Simulation summary

Task: estimate the DFT-r2SCAN result for monoclinic Ag2Ga2Sn (C2/m).
Answer: ΔE_f 0.12 eV/atom

Task: estimate the DFT-r2SCAN result for orthorhombic Nb3C2 (Fddd).
Answer: ΔE_f -0.63 eV/atom

Task: estimate the DFT-r2SCAN result for tetragonal YZnGe2 (I4/mmm).
Answer: ΔE_f -0.51 eV/atom

Task: estimate the DFT-HSE06 result for monoclinic Cd2Zn4SSe5 (Cm).
Answer: ΔE_f -0.83 eV/atom

Q: What does HSEsol give for YTa2O5N (Pc)?
A: The ΔE_f is -2.98 eV/atom.

Task: estimate the DFT-r2SCAN result for wurtzite-derived Mg2PN3.
Answer: ΔE_f -1.12 eV/atom

Task: estimate the DFT-r2SCAN result for orthorhombic YAg3Ga (Pmmn).
Answer: ΔE_f -0.24 eV/atom

Task: estimate the DFT-PBEsol result for Lu2Sc4Al2N (I4/mmm).
Answer: ΔE_f -0.68 eV/atom

Q: What does r2SCAN+D3(BJ)-ATM give for tetragonal Ti4VGa5 (P4/mmm) (remark: doubtful: it includes the strain energy of another functional's geometry)?
A: The ΔE_f is -0.49 eV/atom.

Q: What does r2SCAN+D3(BJ) give for ZrMoS4 (Pmmn)?
A: The ΔE_f is -1.24 eV/atom.

Task: estimate the DFT-r2SCAN result for Pd3SnO8 (P2).
Answer: ΔE_f -0.76 eV/atom

Task: estimate the DFT-r2SCAN result for Co12Al11P (C2/m).
Answer: ΔE_f -0.52 eV/atom

Q: What does DFT-r2SCAN give for SrFe2Ni3 (P6/mmm)?
A: The ΔE_f is 0.01 eV/atom.

Q: What does DFT-r2SCAN give for monoclinic PbP7 (P21/c)?
A: The ΔE_f is -0.05 eV/atom.

Q: What does PET-OMat-S (machine-learned potential) give for orthorhombic Cr2CuN (Pmmn)?
A: The ΔE_f is -0.13 eV/atom.

Q: What does DFT (LDA) give for tetragonal Cd2SnSiP4 (I-4) (remark: doubtful: it includes the strain energy of another functional's geometry)?
A: The ΔE_f is -0.12 eV/atom.

Q: What does AM05 give for orthorhombic Mo2Cu3Ag3 (Amm2) (remark: doubtful: it includes the strain energy of another functional's geometry)?
A: The ΔE_f is 0.61 eV/atom.

Task: estimate the DFT-r2SCAN result for tetragonal LaPdCuGa2 (P4/nmm).
Answer: ΔE_f -0.67 eV/atom

Task: estimate the r2SCAN+rVV10 result for monoclinic BiCdSe2Cl (C2/m).
Answer: ΔE_f -0.78 eV/atom

Task: estimate the r2SCAN+rVV10 result for orthorhombic TlBi2F7 (Cmmm).
Answer: ΔE_f -2.45 eV/atom

Q: What does r2SCANh give for triclinic PdPtTi4Sn14O40 (P-1)?
A: The ΔE_f is -2.00 eV/atom.

Q: What does DFT-HSE06 give for TiPd (P4/nmm)?
A: The ΔE_f is -0.62 eV/atom.

Task: estimate the PBE0 result for rutile-type iridium oxide.
Answer: ΔE_f -0.77 eV/atom
Experiment gives IrO2 (P42/mnm) a formation enthalpy of -249.4 kJ/mol, or -0.8616 eV/atom (tetragonal, 298 K).

Task: estimate the r2SCAN+rVV10 result for rhombohedral UHSe2 (R3m).
Answer: ΔE_f -1.05 eV/atom